Compound & Symmetry & Case & Method & Remark & Shortest Cl–X distance (X in the first shell) [Å] & d$_{max}$ from Cl to its first coordination shell [Å] \\
\hline
CsTlCu$_{2}$Br$_{3}$Cl & P1, No. 1 & -2.4% biaxial strain in the (001) plane & DFT-r2SCAN & doubtful: two programs disagree under PBEsol & 2.125 & 2.125 \\